Calculations on trigonal Bi2LaLi2Ag (space group P-3m1) with PBEsol yield a C44 of 15.98 GPa, an isotropic Poisson ratio (VRH) of 0.361, a polycrystalline longitudinal elastic wave velocity v_l of 2.916 km s⁻¹, a polycrystalline transverse sound velocity of 1.358 km s⁻¹ and a Debye temperature Θ_D from the average sound velocity of 159.3 K. With PET-OMat-S (machine-learned potential), we obtain for Mg substituting for Cu in Cu3NbS3Se (space group R3m) (1 in 12) an energy of substitution of -0.86 eV. Calculations on tetragonal FrBrCl (space group I4/mmm) with r2SCAN+rVV10 yield a zz component of the Fr electric-field-gradient tensor in its principal axis system of 6.50 ×10²¹ V/m², a (V_xx − V_yy)/V_zz at the Fr site of 0.01, a zz component of the Br electric-field-gradient tensor in its principal axis system of 87.1 ×10²¹ V/m², a (V_xx − V_yy)/V_zz at the Br site of 0.00, a modulus of the bromine nuclear quadrupole coupling e²Qq/h of 650 MHz and a highest ν_NQR(Br) of 325 MHz. Calculations on monoclinic C6H8N4S (space group C2/c) with r2SCAN+rVV10 shifted to the HSE06 gap yield a zero-frequency electronic refractive index of 1.89, a clamped-ion dielectric permittivity ε(∞) of 3.56, a RI at 589 nm of 1.95, a Δn (long-wavelength limit) of 0.497, a Δn(589 nm) of 0.579 and a constringence of 17. Calculations on a neutral Ag vacancy in triclinic ZnAg2BaF8 (space group P-1) (36-atom cell) with optPBE-vdW yield an electronic density of states near the Fermi level (within about 0.4 eV) of 0.348 states/eV per atom. With r2SCAN, we obtain for hexagonal PdP (space group P6_3/mmc) a ρ_calc of 7.33 g/cm³, a cohesive energy (E_coh) of 4.01 eV atom⁻¹ and a Fermi-level density of states of 0.399 per eV per atom. With r2SCAN+rVV10 shifted to the HSE06 gap, we obtain for tetragonal MnCsP (space group P4/nmm) a zero-frequency electronic refractive index of 2.78, a clamped-ion dielectric permittivity ε(∞) of 7.72, a RI at 589 nm of 3.29, a Δn (long-wavelength limit) of 0.234, a Δn(589 nm) of 0.269 and a direct absorption onset at α = 1 μm⁻¹ of 1.60 eV. Calculations on the (110) surface of VPt (space group P4/mmm) (13.2 Å film) with LDA (VWN) (remark: doubtful: it includes the strain energy of another functional's geometry) yield a surface energy σ of 3.16 J/m^2. Calculations on orthorhombic In5MgLa6 (space group Cmmm) with r2SCAN yield a nearest-neighbour bond length d(La–In) of 3.36 Å and a nearest-neighbour bond length d(La–Mg) of 3.45 Å. With r2SCAN, we obtain for aragonite-type europous carbonate a hole effective density of states (Nv) at 300 K of 2.5e+21 per cm³ and a ΔE to next VB (same spin) of 0.00 eV. Calculations on a S vacancy in monoclinic barium hexathiodiphosphate(IV) (space group P2_1/c) (site 4e at 0.31 0.53 0.25, in the growth that favours it most) with r2SCAN+rVV10 with HSE06 band edges (remark: further charges may be stable) yield a ΔE_f(q = +2) with the Fermi energy at the VBM of -0.63 eV, a ΔE_f(q = +1) with the Fermi energy at the VBM of -0.28 eV and a ΔE_f(q = 0) with the Fermi energy at the VBM of 0.58 eV. With r2SCAN, we obtain for orthorhombic calcium dihydride an elastic stiffness C11 of 93.2 GPa, an elastic stiffness C12 of 19.3 GPa, an elastic stiffness C13 of 23.1 GPa, an elastic stiffness C22 of 99.7 GPa, an elastic stiffness C23 of 30.5 GPa and an elastic stiffness C33 of 103 GPa. Calculations on conduction-band electrons in monoclinic RbSbO2 (space group C2/c) with HSE06 + spin-orbit coupling yield a Seebeck coefficient at 300 K and a carrier concentration of 1e+18 cm⁻³ of -497 uV/K, a Seebeck coefficient at 300 K and a carrier concentration of 1e+19 cm⁻³ of -301 uV/K, a Seebeck coefficient at 300 K and a carrier concentration of 1e+20 cm⁻³ of -122 uV/K and a Seebeck coefficient at 300 K and a carrier concentration of 1e+21 cm⁻³ of -30 uV/K. With DD-r2SCANH with spin-orbit coupling, we obtain for trigonal ScCd6KTe8 (space group P-3m1) a computed bandgap of 1.79 eV. With r2SCAN, we obtain for orthorhombic Cu2La2O5 (space group Pbam) an elastic stiffness C44 of 46.3 GPa, an elastic stiffness C55 of 76.8 GPa and an elastic stiffness C66 of 82.0 GPa. Calculations on orthorhombic Bi3CuBa (space group Pmn2_1) with r2SCAN+rVV10 yield an electronic density of states N(E_F) with SO coupling of 0.48 per eV per atom. With r2SCAN, we obtain for the hexagonal Bi2GaZr3Hf3(10-10) surface (space group P-62m) (13.2 Å film) a nearest-neighbor distance averaged over all atoms of 2.836 Å, a geometric slab thickness excluding atomic radii of 11.32 Å and a shortest nearest-neighbor distance of 2.673 Å. Calculations on hexagonal Sn2K (space group P6_3/mmc) with r2SCAN yield a mean atoms-in-molecules (AIM) basin volume for K of 21.8 Å3 and a mean atoms-in-molecules (AIM) basin volume for Sn of 35.8 Å3. With r2SCAN, we obtain for ScMo2Fe9 (space group R-3m) a compression modulus of 167 GPa. Calculations on Pnma PbCl2(100) on I4/mmm Ba2SnO4(001) with r2SCAN+rVV10 yield an ideal work of separation (W_sep) of 0.34 J/m^2, a shortest distance across the interface of 2.25 Å and an interfacial dipole shift of 2.60 eV. With r2SCAN+rVV10, we obtain for cubic CdCaRb2Cl6 (space group Fm-3m) an occupation n_4p per Rb atom of 6.0, a normalized first moment of the occupied Rb 4p projected density of states about the VBM of -8.69 eV, an occupation n_4d per Cd atom of 10, a normalized first moment of the occupied Cd 4d projected density of states about the VBM of -6.29 eV, an occupation n_3p per Cl atom of 5.8 and a normalized first moment of the occupied Cl 3p projected density of states about the VBM of -1.03 eV. With r2SCAN + spin-orbit coupling, we obtain for conduction-band electrons in B2 RuZr (remark: The undoped crystal's own electrons and holes change the coefficient by 10 μV/K or more up to 10²¹ per cm³ at 300 K, up to 10²¹ at 600 K and up to 10²¹ at 900 K, and the second set's often at heavier doping and lower temperature too. Those values, of which some even have their sign reversed, hang on the overlap, and on giving electrons and holes the same relaxation time. HSE06 gives these bands no gap) a Seebeck coefficient at 600 K and a carrier concentration of 1e+18 cm⁻³ of 7 uV/K, a Seebeck coefficient at 600 K and a carrier concentration of 1e+19 cm⁻³ of 7 uV/K, a Seebeck coefficient at 600 K and a carrier concentration of 1e+20 cm⁻³ of 7 uV/K and a Seebeck coefficient at 600 K and a carrier concentration of 1e+21 cm⁻³ of 4 uV/K. Calculations on amorphous Hf58Zr36Si6 oxynitride with 50% N with r2SCAN with HSE06's shift (remark: a learned potential made the glass) yield a computed optical band gap (Tauc) of 3.26 eV and a refractive index at a wavelength of 633 nm of 2.491. With HSE06, we obtain for the monoclinic dysprosium orthotantalate(010) surface (space group P2/c) (2 O termination above Dy, from the bulk band edges) (remark: 4f levels left out) an E_vac − E_VBM of 8.68 eV.